First-principles data

Compound & Space group & Method & Remark & Result \\
\hline
Mn5Os & Cmmm & DFT (r2SCAN) & doubtful: it relaxed to a cell whose proportions differ from the given one's by over 8% & unit-cell volume (12 atoms) 160.9 Å³; volume per atom 13.41 Å³ \\
WReSe4 & P-6m2 & optB88-vdW & - & unit-cell volume 130.4 Å³; number of formula units Z 1 \\
AgCd2GaSe4 & I-42m & PBE0 & - & unit-cell volume (Z = 2) 431.8 Å³; volume per atom 26.99 Å³ \\
orthorhombic Ba$_2$BiSb$_2$ & Immm, #71 & DFT-PBEsol & - & unit-cell volume 354.8 Å³; number of formula units Z 2 \\